DFT results

Ti2FeNi9 (space group P4/mmm); HSE; unit cell volume 135.7 Å³; number of formula units Z 1
rhombohedral In2Au (space group R3m, No. 160); GGA-PBE; volume of the unit cell (hexagonal axes) 226.7 Å³; number of atoms in the cell 9; volume per atom 25.19 Å³
rhombohedral BeCd6S3Te4 (space group R3m, No. 160); PET-MAD-S 1.6 (machine-learned potential); cell volume (hexagonal axes) 1215 Å³; number of atoms in the cell 42
orthorhombic AlMnLi2O4 (space group Pmn21, No. 31); PET-OMat-S (machine-learned potential); conventional cell volume 172.2 Å³; number of atoms in the cell 16
tetragonal FeTi2Hf (space group P4/mmm, No. 123); PET-OMat-S (machine-learned potential); cell volume 64.66 Å³; number of formula units Z 1
ZrNbAg12Sb2 (space group I4/mmm); HSE; volume of the conventional unit cell 608.8 Å³; number of atoms in the cell 32
monoclinic Ag2Ca2SiO5 (space group C2, No. 5); r²SCAN; volume of the unit cell (Z = 16) 2467 Å³; volume per atom 15.42 Å³
monoclinic C18H12N2NiO4 (space group C2/m, No. 12); r²SCAN+rVV10; cell volume V (148 atoms) 1576 Å³